niobium oxytriiodide (C2), absolute temperature 300 K / r2SCAN+rVV10 / lattice thermal conductivity κ_L 2.8 W/m-K / lattice thermal conductivity κ_l in the absence of isotopic disorder 2.8 W/m-K / κ_lat (grain size 100 nm) 2.4 W/m-K / thermal diffusivity of the lattice 2.3 mm²/s / C_V 1.21 MJ/(m³ K) / anharmonic phonon linewidth as a percentage of phonon frequency (weighted by heat capacity) 1.7
Rb2ZnTe2 (Ibam) / r2SCAN+rVV10 / Zn–Te nearest-neighbor distance 2.70 Å / Rb–Zn nearest-neighbor distance 3.61 Å
PtGeO₄ (C2/m) / r2SCAN+rVV10 / energy above the convex hull 119 meV/atom / cohesive energy of the solid 4.77 eV/atom / mass per unit volume 8.21 g/cm3 / formation energy E_f calculated with spin–orbit coupling (SOC) -1.181 eV/atom
Ba3P6O6N8 (P-3), O vacancy / DD-RSH-CAM / (+2/+1) charge transition level above the VBM 1.42 eV / (+2/+1) charge transition level below the CBM 6.02 eV / (+1/0) charge transition level above the VBM 1.94 eV / donor ionization energy (+1/0) 5.49 eV
CeZnIn (P63/mmc), (10-10) surface, ending in half a plane of Ce over ZnIn / r2SCAN / surface energy σ 1.27 J/m2
hafnium copper germanide (Hf₃Cu₄Ge₂) (P6̄2m) / r2SCAN / V/N 15.3 Å^3/atom
rhombohedral bismuth triiodide (R3̄), La replacing Bi (La_Bi), at the chemical potentials of the host's decomposition phases / r2SCAN+rVV10 with HSE06 band edges (remark: further charges may be stable) / formation energy for E_F in the middle of the band gap 0.35 eV
cesium silver chromium chloride (CsAgCrCl₆) (C2) / r2SCAN+U+rVV10 / electron DOS effective mass 14 m_0 / effective density of states in the conduction band at 300 K 1.4e+21 cm⁻³ / spacing of the two lowest conduction bands in the spin channel of the CBM 1.80 eV / hole effective mass m_p* 12 m_0 / density of states effective mass of holes 9.5 m_0 / N_v at 300 K 7.3e+20 cm⁻³